First-principles data

RbLaIn2Cl6 (R3) | SevenNet-l3i5 (machine-learned potential) | unit cell volume (hexagonal axes): 1221 Å³ | number of formula units Z: 3
Fe5Pb (Cmmm) | DFT-PBEsol | unit cell volume: 156.6 Å³ | number of formula units Z: 2
MnBe2Sb (P4/nmm) | r²SCAN+rVV10 | unit cell volume (8 atoms): 115.9 Å³ | volume per atom: 14.49 Å³
Hf4GaSi (I422) | hybrid DFT (HSE06) | unit cell volume: 231.7 Å³ | number of formula units Z: 2
K2WCl6 (Fm-3m) | PET-MAD-S 1.6 (machine-learned potential) | unit cell volume (36 atoms): 922.3 Å³
Cd2PtSn (Cmc2_1) | DFT (r2SCAN) | unit cell volume: 336.8 Å³ | number of atoms in the cell: 16
Ruddlesden-Popper barium orthostannate (I4/mmm) | MACE-MPA-0 (machine-learned potential) | unit cell volume: 238.2 Å³ | number of atoms in the cell: 14
LaNdSe3 (Pnma) | r²SCAN+rVV10 | unit cell volume (20 atoms): 547.6 Å³ | volume per atom: 27.38 Å³